Simulation summary

- CsFe2S3 (Cmcm): r2SCAN+rVV10 vibrational entropy (50 K) 30.0 J/(mol K), vibrational entropy (100 K) 75.0 J/(mol K), vibrational entropy (200 K) 147.0 J/(mol K), vibrational entropy (298 K) 198.6 J/(mol K), vibrational entropy (600 K) 297.6 J/(mol K), vibrational entropy (1000 K) 372.6 J/(mol K)
- CuPdTe2 (C2/m): r2SCAN energy above hull 59 meV/atom, cohesive energy 3.32 eV/atom, states at Fermi level 0.45 per eV per atom, unenhanced Sommerfeld coefficient 4.20 mJ/(mol K²), density 7.78 g/cm³, formation energy with spin-orbit coupling -0.185 eV/atom